Simulation summary

| Crystal | Symmetry | System | Functional | Strain normal to the (11-20) plane [%] |
|---|---|---|---|---|
| CaIn₂ | P6₃/mmc, #194 | +4.5% biaxial strain in the (11-20) plane | r2SCAN | -2.374 |
| F₆GeLiRb | P312, #149 | +3% biaxial strain in the (11-20) plane | HSE06 | -2.106 |
| AlGaInN₃ | P3m1, #156 | -3% biaxial strain in the (11-20) plane | r2SCAN | 2.196 |
| C₂Zr₃ | P-3m1, #164 | +1.5% biaxial strain in the (11-20) plane | r2SCAN | -0.690 |